ScAgSnS4 in Imma, no. 74
functional: TPSSh
volume of the conventional unit cell (Z = 4): 627.6 Å³

lithium cobalt phosphate (LiCoPO4) in C2/c, no. 15
functional: r2SCAN+U
volume of the conventional unit cell: 275.0 Å³
number of formula units Z: 4

As5P3 in P1, no. 1
functional: r2SCAN+D3(BJ)
volume of the conventional unit cell: 175.5 Å³
number of formula units Z: 1

Pt5SnSb in P4/mmm, no. 123
functional: DFT (PBEsol)
volume of the conventional unit cell (Z = 1): 121.4 Å³
volume per atom: 17.35 Å³

CaTiP2O8 in C2/m, no. 12
functional: MACE-MPA-0 (machine-learned potential)
volume of the conventional unit cell (24 atoms): 306.7 Å³
volume per atom: 12.78 Å³

β-lutetium pyrosilicate
functional: DFT (PBEsol)
volume of the conventional unit cell (22 atoms): 277.4 Å³
volume per atom: 12.61 Å³

Cs3Rb2PuO6 in C2/m, no. 12
functional: DFT (r2SCAN)
volume of the conventional unit cell (24 atoms): 527.0 Å³

Hf3Fe in Pm-3n, no. 223
functional: DFT (r2SCAN)
remark: not the ground state
volume of the conventional unit cell (8 atoms): 156.3 Å³

VSbF2 in C2/m, no. 12
functional: r2SCAN+U+rVV10
volume of the conventional unit cell: 147.4 Å³
number of formula units Z: 2

Sn2STe in R-3m, no. 166
functional: DFT (PBEsol)
volume of the conventional unit cell (hexagonal axes): 323.4 Å³
number of formula units Z: 3

PbB2S4 in I422
functional: DFT (LDA)
volume of the conventional unit cell (Z = 2): 252.5 Å³

ordered Ga0.2Al0.8N in I4/m, no. 87
functional: PET-OMat-S (machine-learned potential)
volume of the conventional unit cell: 173.6 Å³
number of atoms in the cell: 20
volume per atom: 8.681 Å³

ordered GaP0.25As0.75 in Amm2, no. 38
functional: DFT (PBEsol)
volume of the conventional unit cell: 351.9 Å³
number of atoms in the cell: 16
volume per atom: 21.99 Å³

Zr6NiBi2 in P-62m, no. 189
functional: DFT (r2SCAN)
volume of the conventional unit cell (Z = 1): 199.4 Å³

Cd3Zn12RuSe16 in I-42m, no. 121
functional: r2SCANh
volume of the conventional unit cell: 1525 Å³
number of formula units Z: 2
volume per atom: 23.83 Å³

NaGaW2O8 in P-3m1
functional: PET-OMAD-S (machine-learned potential)
volume of the conventional unit cell: 176.5 Å³
number of atoms in the cell: 12

HfTiSe2S2 in P3m1, no. 156
functional: DFT (LDA)
volume of the conventional unit cell: 123.1 Å³
number of formula units Z: 1
volume per atom: 20.52 Å³

Co5Ag2Cu in P3m1, no. 156
functional: EAM (force field)
volume of the conventional unit cell (8 atoms): 103.4 Å³

Sc2Bi2Se3 in R-3m
functional: rev-vdW-DF2
volume of the conventional unit cell (hexagonal axes, 21 atoms): 592.6 Å³

Hf3TiN4 in Pm-3m, no. 221
functional: PET-OMAD-S (machine-learned potential)
volume of the conventional unit cell: 87.22 Å³
number of formula units Z: 1
volume per atom: 10.90 Å³

V5Sb3P in P63/mcm
functional: DFT (PBE)
volume of the conventional unit cell: 293.8 Å³
number of formula units Z: 2

ZrGeSb in P4/nmm, no. 129
functional: DFT (PBEsol)
volume of the conventional unit cell (Z = 2): 123.4 Å³

Ba2RuFeO6 in P-3m1, no. 164
functional: PBE+U
volume of the conventional unit cell: 409.5 Å³
number of formula units Z: 3

La2TiN2S2 in P-6m2
functional: DFT (r2SCAN)
volume of the conventional unit cell (Z = 1): 133.5 Å³